When a Cl-on-O substitution (Cl_{O}) in YScO3 [#73] (Wyckoff site 16f, x = 0.12, y = 0.11, z = 0.16) is calculated with HSE06, the ZPL position for hole capture by a center of charge 0 is 4.84 eV, the relaxation energy for hole capture in charge state 0 is 1.10 eV, the mean energy of the phonons coupled to hole capture by a centre of charge 0 is 57 meV, the lower limit on the Huang–Rhys factor for hole capture by a center of charge 0 is 19.4, the classical barrier height E_b for nonradiative h⁺ capture at q = 0 is 3.17 eV and the luminescence band maximum for radiative capture of a hole by the defect with charge 0 is 3.74 eV. We ran r²SCAN with HSE06 band edges on a TaC contact on BeTe(110) (remark: this method failed a lab check: a barrier's change between two contacts on one III–V crystal; this method failed a lab check: a barrier's change between two nitrides or other such compounds on Si or Ge) and found that its n-type Schottky barrier height is 1.70 eV and its p-type Schottky barrier height is 0.706 eV. We ran r2SCAN on MoFe14Si [#65] and found that its average net Bader charge per Mo atom is 0.30 e, its average net Bader charge per Fe atom is 0.01 e and its average net Bader charge per Si atom is -0.40 e. We ran HSE06+D3 on Sc2Te2S [#166] and found that its average volume per atom is 26.2 Å³/atom. We ran r²SCAN+rVV10 on (NH4)2NbCl6 [#225] and found that its net spin moment is 0.06 μB/atom. We ran PBEsol on Mg2Si2PSb3 [#5] (remark: doubtful) and found that its low-frequency dielectric constant is 14.6. When CsRb2HgF6 [P21/c] is calculated with r2SCAN, the cesium 5p occupation number per atom is 5.9, the occupied Cs 5p band center relative to the valence band maximum is -5.82 eV, the rubidium 4p occupation number per atom is 6.0, the occupied Rb 4p band center relative to the valence band maximum is -8.21 eV, the mercury 5d occupation number per atom is 9.5 and the occupied Hg 5d band center relative to the valence band maximum is -5.09 eV. We ran r²SCAN+rVV10 on CsRbGeS3 [C2/m] and found that its single-crystal elastic constant C11 is 36.4 GPa, its single-crystal elastic constant C12 is 6.2 GPa, its single-crystal elastic constant C13 is 14.5 GPa, its single-crystal elastic constant C22 is 42.0 GPa, its single-crystal elastic constant C23 is 7.6 GPa and its single-crystal elastic constant C33 is 41.4 GPa.